Computed values

We ran HSE06 on Cu(Ga) in 3R-CuGaO2 (remark: further charges may be stable) and found that its (0/1-) charge transition level above the VBM is 0.32 eV and its (0/1-) charge transition level below the CBM is 2.13 eV.
When monoclinic F7O3Os2 in No. 14 is calculated with r2SCAN+rVV10, the total spin mag. moment incl. SO coupling is 1.45 μB per formula unit.
When monoclinic KO4Sr2Tl3 in No. 8 is calculated with evGW0@r2SCAN, the calculated E_gap is 2.35 eV.
We ran r²SCAN on Zr6Ru5Pd in Immm and found that its reflectivity at 450 nm is 47 %, its reflectivity at 550 nm is 46 %, its reflectivity at 633 nm is 51 % and its reflectivity at 650 nm is 52 %.
We ran r²SCAN on monoclinic InLaO3 in No. 11 and found that its dNN(In–O) is 2.06 Å and its dNN(La–O) is 2.34 Å.
We ran PBEsol on BaAg4Cd in P6/mmm and found that its ΔEf is -0.11 eV per atom.
When orthorhombic GaS9SbSm4 in No. 41 is calculated with r²SCAN, the electron effective mass is 2.30 m₀.
When LaGa in P212121 is calculated with r²SCAN, the bulk resistivity times mean free path along the axis where the product is largest is 79.3 ×10⁻¹⁶ Ω m².
When C(O) in rhombohedral FOSm (optimal growth conditions for forming the defect) is calculated with r2SCAN with HSE06 band edges (remark: further charges may be stable), the formation energy (charge -2, Fermi level at VBM) is 11.24 eV.
When electrons in NH4GaF4 in I4/mcm is calculated with HSE06 with spin–orbit coupling, the peak thermoelectric power factor per relaxation time at room temperature is 3.0 ×10¹⁰ W/(m K² s), the peak thermoelectric power factor per relaxation time at 600 K is 8.4 ×10¹⁰ W/(m K² s) and the peak thermoelectric power factor per relaxation time at 900 K is 15 ×10¹⁰ W/(m K² s).
We ran r²SCAN on hexagonal Pt2YZn3 in No. 191 and found that its Fermi-level density of states g(EF) in the presence of SOC is 0.45 per eV per atom and its SOC-corrected cohesive energy is 3.92 eV per atom.
We ran r2SCAN+rVV10 on Rb3Ce3ZrSe8 in R-3m and found that its absolute value of the nuclear quadrupole coupling constant of zirconium is 2.21 MHz and its position of the highest-frequency peak in the zirconium NQR spectrum is 0.662 MHz.
We ran r²SCAN on tetragonal B2Ir5MnSc2 in No. 127 and found that its mean Sc Bader volume is 9.4 Å³, its mean Mn Bader volume is 9.8 Å³, its mean Ir Bader volume is 18.5 Å³ and its mean B Bader volume is 6.5 Å³.
When tetragonal GaTe2Tl in No. 140 is calculated with r2SCAN+rVV10, the zz component of the Te electric-field-gradient tensor in its principal axis system is -27.8 ×10²¹ V/m² and the asymmetry parameter η of the Te EFG tensor is 0.70.
When a (101)-oriented surface of tetragonal AgLaO4Ti in No. 129 (top layer O, then La, from the bulk band edges) is calculated with r²SCAN, the surface electron affinity χ is 3.59 eV.
We ran r2SCAN+rVV10 on monoclinic C4H14CuK2N6O8 in No. 14 and found that its spontaneous magnetization is 0.035 T.
When chalcopyrite As2SiZn in No. 122 (+3.6% [001] uniaxial strain) is calculated with B3LYP, the calculated lowest direct bandgap is 2.138 eV. Measurements on unstrained As2SiZn (chalcopyrite, I-42d) find a smallest direct gap of 2.13 eV (300 K, A transition, pseudodirect material).
When Ti5Cu6Al in Immm (+1.6% biaxial strain in the (010) plane, other dimensions held) is calculated with PBEsol, the total magnetic moment per atom is 0.31 μB per atom.
When Cr(Hf) in cubic GeHf3O8 in No. 215 is calculated with r2SCAN with HSE06 band edges, the (1+/0) charge transition level above the VBM is 1.71 eV, the (1+/0) charge transition level below the CBM is 4.40 eV, the (0/1-) charge transition level above the VBM is 2.25 eV, the (0/1-) charge transition level below the CBM is 3.86 eV, the (1-/2-) charge transition level above the VBM is 4.42 eV and the (1-/2-) charge transition level below the CBM is 1.69 eV.
We ran r²SCAN on tetragonal Ru2Si2U in No. 139 and found that its ΔEf is -0.83 eV per atom.
We ran r2SCAN+rVV10 on PtGe2Te2Se2 in C2/m and found that its rate of change of the band gap with pressure is -61.3 meV/GPa, its calculated V(dE_g/dV) is 1.64 eV, its calculated change in the smallest direct energy gap per unit volumetric strain is 2.91 eV and its incompressibility K is 26.8 GPa.
We ran r²SCAN on Ca6SeS5 in C2/m and found that its elastic tensor component C11 is 113 GPa, its elastic tensor component C12 is 29.8 GPa, its elastic tensor component C13 is 36.3 GPa, its elastic tensor component C22 is 113 GPa, its elastic tensor component C23 is 36.2 GPa and its elastic tensor component C33 is 106 GPa.
When S(F) in hexagonal BBaFO3Zn in No. 174 (optimal growth conditions for forming the defect) is calculated with r2SCAN with HSE06 band edges (remark: further charges may be stable), the formation energy (charge -1, Fermi level at VBM) is 4.45 eV.
When O(i) in orthorhombic La2O5Ti in No. 62 (optimal growth conditions for forming the defect) is calculated with r2SCAN with HSE06 band edges (remark: further charges may be stable), the formation energy (charge 0, Fermi level at VBM) is 1.65 eV, the formation energy (charge -1, Fermi level at VBM) is 3.79 eV and the formation energy (charge -2, Fermi level at VBM) is 5.54 eV.
We ran r2SCAN shifted to the HSE06 gap with spin–orbit coupling on YOAt in P4/nmm and found that its ordinary index no at 589 nm (E ⊥ c) is 2.47 and its nc(589 nm) is 2.26.
We ran r2SCAN+rVV10 on tetragonal AgBa2Bi4Zn3 in No. 115 and found that its L* is 76, its redness (a*) is -1, its CIELAB b* is -2 and its CIELAB chroma is 2.
We ran r2SCAN+rVV10 on monoclinic Cl5La2 in No. 11 and found that its V/N is 27.7 Å^3/atom.
We ran PBE0 on F(O)–V(Hf) in monoclinic HfO2 in No. 14 (remark: v_Hf(-4) may not be converged) and found that its binding energy (F(O) (q = +1) + V(Hf) (q = -4) ⇌ (F(O)-V(Hf)) (q = -3), energy released on pairing) is 1.90 eV.
We ran r²SCAN on monoclinic Ho2O11Te4 in No. 15 and found that its static dielectric constant κ is 22.3.
When Ta(Si) in orthorhombic O4SiZn2 in No. 61 is calculated with r2SCAN, against HSE06's band edges, the donor CTL below the CB minimum is 0.09 eV and the depth of the deepest CTL from the closest band edge is 0.09 eV.
We ran HSE06 on a (100)-oriented surface of orthorhombic H2O2PRb in No. 62 (top layer H, then RbPO2, from the bulk band edges) and found that its surface ionization energy is 6.82 eV.
When SrRh2(P2O7)2 in P-1 is calculated with r²SCAN, the rate of change of the band gap with pressure is 41.5 meV/GPa, the calculated V(dE_g/dV) is -3.46 eV, the calculated change in the smallest direct energy gap per unit volumetric strain is -2.85 eV and the incompressibility K is 83.4 GPa.